Calculated properties

Ru2Si [Pnma] by DFT (LDA) => shear modulus 120 GPa, modulus of elasticity 317 GPa
Al4CaSe7 [No. 31] by r2SCAN+rVV10 => shear modulus 15.4 GPa, modulus of elasticity 37.7 GPa, Poisson's coefficient ν 0.23, ρ_calc 3.62 g/cm^3, bulk modulus 22.9 GPa, elastic anisotropy (universal index) 0.53
Al2CaO7Sb2 [No. 155] by DFT (r2SCAN) => shear modulus 29.4 GPa, modulus of elasticity 77.2 GPa, Poisson's coefficient ν 0.31, ρ_calc 4.10 g/cm^3, bulk modulus 66.9 GPa, elastic anisotropy (universal index) 1.3
Ti4PSe5 [C2/m] by DFT (r2SCAN) => shear modulus 47.4 GPa, modulus of elasticity 116 GPa, Poisson's coefficient ν 0.22, ρ_calc 5.15 g/cm^3, bulk modulus 68.2 GPa, elastic anisotropy (universal index) 0.28
Dy2OsGa3 [P63/mmc] by DFT (r2SCAN) => shear modulus 69 GPa, modulus of elasticity 173 GPa
Ga2MgPd4Sc [No. 166] by DFT (r2SCAN) => shear modulus 37.5 GPa, modulus of elasticity 103 GPa, Poisson's coefficient ν 0.37, ρ_calc 8.54 g/cm^3, bulk modulus 137 GPa, elastic anisotropy (universal index) 2.1
MoO6SiV2 [No. 1] by r2SCAN+U => shear modulus 99.8 GPa, modulus of elasticity 260 GPa, Poisson's coefficient ν 0.30, ρ_calc 5.35 g/cm^3, bulk modulus 221 GPa, elastic anisotropy (universal index) 0.71
Co2Ni8Rh [No. 12] by DFT (r2SCAN) => shear modulus 103 GPa, modulus of elasticity 269 GPa, Poisson's coefficient ν 0.30, ρ_calc 9.55 g/cm^3, bulk modulus 224 GPa, elastic anisotropy (universal index) 1.2
C2Nb3 [No. 166] by DFT (r2SCAN) => shear modulus 143 GPa, modulus of elasticity 360 GPa
Zr13Hg6N8 [P-3m1] by DFT (r2SCAN) => shear modulus 75 GPa, modulus of elasticity 194 GPa
Al2Cu3Mg [No. 123] by DFT (r2SCAN) => shear modulus 47.2 GPa, modulus of elasticity 124 GPa, Poisson's coefficient ν 0.31, ρ_calc 5.47 g/cm^3, bulk modulus 108 GPa, elastic anisotropy (universal index) 4.4
Cr12Cu3Ga2Se24 [No. 119] by DFT (r2SCAN) => shear modulus 29.1 GPa, modulus of elasticity 76.6 GPa, Poisson's coefficient ν 0.32, ρ_calc 5.55 g/cm^3, bulk modulus 69.6 GPa, elastic anisotropy (universal index) 0.04